First-principles data

PtAg (P63/mmc) was studied in revTPSS, where its conventional cell volume (Z = 2) equals 62.54 Å³.
Within r2SCAN+rVV10, tetragonal AuLa5Te4 (No. 87) is found to have a conventional cell volume (Z = 2) of 662.0 Å³.
Zr3Sn3N8 (R3) was studied in DFT-PBE, where its conventional cell volume (hexagonal axes) equals 666.8 Å³ and its number of atoms in the cell equals 42.
monoclinic CrCuKSSe2 (No. 11) was studied in DFT-r2SCAN, where its conventional cell volume (12 atoms) equals 264.0 Å³.
Within GFN1-xTB (tight binding), CSi3 (R3) is found to have a conventional cell volume (hexagonal axes, Z = 9) of 573.6 Å³.
A15 SnV3 (No. 223) was studied in DFT-HSE06, where its conventional cell volume equals 118.4 Å³ and its number of formula units Z equals 2.
Within DFT-r2SCAN, tetragonal Ge3Pt4SbSr2 (No. 115) is found to have a conventional cell volume of 206.4 Å³ and a number of atoms in the cell of 10.
orthorhombic AgC4CuN6 (No. 38) was studied in DFT-r2SCAN, where its conventional cell volume equals 662.8 Å³ and its number of formula units Z equals 4.
Sn2PbSi5 (Cmm2) was studied in SevenNet-0 (machine-learned potential) (remark: doubtful: it relaxed to a cell whose proportions differ from the given one's by over 8%), where its conventional cell volume (16 atoms) equals 421.1 Å³.
Within PET-MAD-S 1.6+D3(BJ) (machine-learned potential), hexagonal MoSe4W (No. 187) is found to have a conventional cell volume of 124.6 Å³ and a number of formula units Z of 1.
tetragonal CuNiW2 (No. 139) was studied in DFT-r2SCAN, where its conventional cell volume (Z = 2) equals 107.3 Å³.
Within PET-OMat-S (machine-learned potential), tetragonal BiN2U2 (No. 139) is found to have a conventional cell volume of 192.0 Å³, a number of atoms in the cell of 10 and a volume per atom of 19.20 Å³.
Within DFT-PBEsol, rhombohedral IrO3 (No. 167) is found to have a conventional cell volume (hexagonal axes, Z = 6) of 255.5 Å³.
Within DFT (LDA), rutile-type O2Os is found to have a conventional cell volume of 62.00 Å³ and a number of formula units Z of 2.
Within PET-OMAD-S (machine-learned potential), rhombohedral AsGa2In2Sb3 (No. 160) is found to have a conventional cell volume (hexagonal axes) of 721.1 Å³ and a number of formula units Z of 3.
Within DFT-r2SCAN, tetragonal EuPd2Si2 (No. 139) is found to have a conventional cell volume of 177.9 Å³ and a number of formula units Z of 2.
trigonal Cl9K3Mn2Sr (No. 164) was studied in r2SCAN+U+rVV10, where its conventional cell volume equals 423.2 Å³ and its number of formula units Z equals 1.
triclinic AlFO4S (No. 2) was studied in DFT-r2SCAN, where its conventional cell volume equals 151.8 Å³, its number of atoms in the cell equals 14 and its volume per atom equals 10.84 Å³.
Within SevenNet-0 (machine-learned potential), rhombohedral PdTeY2 (No. 166) is found to have a conventional cell volume (hexagonal axes, Z = 3) of 337.7 Å³.
Within DFT-PBE, hexagonal MgO2Zn (No. 187) is found to have a conventional cell volume of 46.37 Å³, a number of formula units Z of 1 and a volume per atom of 11.59 Å³.
Within r2SCAN+rVV10, Sr3As2 (Immm) is found to have a conventional cell volume of 398.2 Å³ and a number of atoms in the cell of 10.
monoclinic CrMoO12W2 (No. 8) was studied in rVV10, where its conventional cell volume equals 404.8 Å³, its number of formula units Z equals 2 and its volume per atom equals 12.65 Å³.
tetragonal Ag2KS4Sb (No. 121) was studied in r2SCAN+rVV10, where its conventional cell volume (16 atoms) equals 393.4 Å³.
Within PET-OMat-S (machine-learned potential), rhombohedral AsBi2Te (No. 166) is found to have a conventional cell volume (hexagonal axes) of 364.3 Å³ and a number of atoms in the cell of 12.